When Eu3Ni6Si2 (Im-3m, #229) is calculated with PBE+U, the unit cell volume (44 atoms) is 724.2 Å³. When AgLaTe2 (R-3m) is calculated with DFT-PBE, the unit cell volume (hexagonal axes, Z = 3) is 380.4 Å³ and the volume per atom is 31.70 Å³. When CuAg6Pd5Sn4 (Fmm2, #42) is calculated with SevenNet-0 (machine-learned potential), the unit cell volume is 1125 Å³ and the number of formula units Z is 4. We ran DFT-r2SCAN on Nb2TaMo (Fm-3m, #225) and found that its unit cell volume (16 atoms) is 276.6 Å³ and its volume per atom is 17.29 Å³. We ran PET-MAD-S 1.6 (machine-learned potential) on BaCaBiBr (R-3m, #166) and found that its unit cell volume (hexagonal axes, 24 atoms) is 955.7 Å³. We ran DFT-PBEsol on Rb2PtC6N6 (P-31m) and found that its unit cell volume (15 atoms) is 347.8 Å³. When Cs2CaH2Cl2 (P4/mmm) is calculated with PBE+D3(BJ), the unit cell volume is 212.0 Å³ and the number of atoms in the cell is 7. We ran DFT-HSE06 on Ac2MgGeO6 (Cmc21) and found that its unit cell volume (Z = 4) is 613.2 Å³ and its volume per atom is 15.33 Å³. We ran DFT-PBEsol on TaSiC2 (P63mc, #186) and found that its unit cell volume (Z = 4) is 195.0 Å³. When GeFe2O4 (I-42m) is calculated with PET-OMat-S (machine-learned potential) (remark: not the ground state; doubtful: it relaxed to a cell whose proportions differ from the given one's by over 8%), the unit cell volume (14 atoms) is 200.6 Å³ and the volume per atom is 14.33 Å³. We ran DFT-r2SCAN on KCu3Sb2 (C2/m) and found that its unit cell volume (Z = 4) is 524.9 Å³ and its volume per atom is 21.87 Å³. We ran DFT-r2SCAN on La3RuN4S (Pnma, #62) and found that its unit cell volume is 622.4 Å³ and its number of formula units Z is 4. We ran DFT-PBEsol on Si2CGe (R3m, #160) and found that its unit cell volume (hexagonal axes) is 355.7 Å³ and its number of formula units Z is 6. We ran AM05 on HfZrTi2Pd4Cu4Al4 (I-42m, #121) and found that its unit cell volume (32 atoms) is 470.7 Å³. We ran DFT-r2SCAN on Al2In2PAsSb2 (Amm2, #38) and found that its unit cell volume (16 atoms) is 447.8 Å³ and its volume per atom is 27.99 Å³. We ran DFT-r2SCAN on Hf5C4N (R-3m, #166) and found that its unit cell volume (hexagonal axes, Z = 3) is 370.2 Å³. When Sn4SiC5 (R3m, #160) is calculated with rev-vdW-DF2, the unit cell volume (hexagonal axes) is 493.4 Å³ and the number of formula units Z is 3. When Ta2MoFe (P4/mmm, #123) is calculated with DFT (LDA), the unit cell volume is 59.03 Å³, the number of formula units Z is 1 and the volume per atom is 14.76 Å³. We ran DFT-r2SCAN on CsLaGeTe4 (P21) and found that its unit cell volume is 568.4 Å³ and its number of atoms in the cell is 14. When AgNO3 (R-3c) is calculated with DFT-PBEsol, the unit cell volume (hexagonal axes) is 274.2 Å³, the number of atoms in the cell is 30 and the volume per atom is 9.140 Å³. We ran DFT-r2SCAN on Sc2Zr2Cd (I4/mmm, #139) and found that its unit cell volume (Z = 2) is 228.8 Å³. We ran DFT-r2SCAN on Cr2GeO6 (P42/mnm, #136) and found that its unit cell volume is 169.0 Å³ and its number of formula units Z is 2. When SnO2 (Fd-3m, #227) is calculated with rigid-ion Morse (force field), the unit cell volume (24 atoms) is 695.5 Å³. We ran PET-OMat-S (machine-learned potential) on MgZnCd5Te7 (Cm, #8) and found that its unit cell volume is 981.2 Å³ and its number of formula units Z is 2. We ran DFT-PBEsol on Hf5VRu4 (P4/mmm, #123) (remark: not the ground state; doubtful) and found that its unit cell volume (Z = 1) is 166.2 Å³. When Sc2PI3 (P4/mmm) is calculated with revPBE, the unit cell volume is 187.2 Å³, the number of formula units Z is 1 and the volume per atom is 31.20 Å³. We ran DFT-PBEsol on W2IrCo (I4/mmm, #139) and found that its unit cell volume is 110.3 Å³ and its number of formula units Z is 2. When Ba2FeNbO6 (Fm-3m, #225) is calculated with DFT-HSE06 (remark: not the ground state), the unit cell volume (Z = 4) is 528.9 Å³. When Ba3Nb3W2O15 (P4/m, #83) is calculated with optB86b-vdW, the unit cell volume (46 atoms) is 628.8 Å³. We ran DFT (LDA) on ZrAuIn (F-43m) and found that its unit cell volume is 258.0 Å³ and its number of atoms in the cell is 12. We ran HISS on TaMo5 (Cmmm) and found that its unit cell volume (12 atoms) is 188.5 Å³. We ran DFT-r2SCAN on BiBe2F7 (C2/m, #12) and found that its unit cell volume is 596.8 Å³, its number of atoms in the cell is 40 and its volume per atom is 14.92 Å³.